DFT results

With r2SCAN+U, we obtain for trigonal Fe2Sr3GeO9 (space group P-3m1) an elastic modulus c11 of 315 GPa, an elastic modulus c12 of 92.4 GPa, an elastic modulus c13 of 79.4 GPa, an elastic modulus c33 of 319 GPa, an elastic modulus c44 of 99.8 GPa and an elastic modulus c14 of 13.7 GPa.